First-principles data

When In4SnSb (space group P4/mmm) is calculated with PET-OMat-S (machine-learned potential), the lowest zone-center optical phonon frequency (negative if imaginary) is -27.52 cm⁻¹.
When Sc3S2 (space group R-3m) is calculated with HSE06, the lowest zone-center optical phonon frequency (negative if imaginary) is 141.7 cm⁻¹.
We ran r2SCAN on CuO (space group P42/mmc) (+3% biaxial strain parallel to (100)) (remark: doubtful) and found that its lowest zone-center optical phonon frequency (negative if imaginary) is 171.2 cm⁻¹.
We ran PBEsol on AlGaSe5 (space group I-4) (at 2 GPa) and found that its lowest zone-center optical phonon frequency (negative if imaginary) is 86.03 cm⁻¹, its ε_∞ (isotropic average) is 11.97, its static refractive index n(0) averaged over directions is 3.460 and its double refraction (n_e − n_o) is -0.812.
When 1T-PdSe2 (1 GPa) is calculated with r2SCAN+D3(BJ), the lowest zone-center optical phonon frequency (negative if imaginary) is 122.7 cm⁻¹.
We ran PBEsol on Ta5NbCN2 (space group P3m1) and found that its lowest zone-center optical phonon frequency (negative if imaginary) is 54.17 cm⁻¹, its basal-plane resistivity due to electron-phonon scattering at 300 K is 23.63 μΩ cm, its phonon-induced electrical resistivity in the c direction at 300 K is 21.03 μΩ cm, its electron-phonon coupling constant λ is 0.513 and its electronic mean free path at T = 300 K is 5.549 nm.
When Au3AgZn2 (space group P4/mmm) is calculated with LDA, the lowest zone-center optical phonon frequency (negative if imaginary) is 66.98 cm⁻¹.
When ordered IrIn0.5Ga0.5 (space group P4/mmm) is calculated with MACE-MPA-0 (machine-learned potential), the lowest zone-center optical phonon frequency (negative if imaginary) is 57.23 cm⁻¹.